1. Sr3Cu4Zn4 in Immm: isotropic Eliashberg theory in r²SCAN r2SCAN superconducting transition temperature from isotropic Eliashberg theory 0.4 K